First-principles data

thiospinel CoRh2S4, at a temperature of 600 K; DFT-r2SCAN; 3rd-order/2nd-order force ratio in percent for thermal displacements with classical statistics 22; percentage of the inverse lifetime of heat-carrying phonons due to four-phonon collisions 8; percent of lattice heat conduction due to interband phonon tunneling 2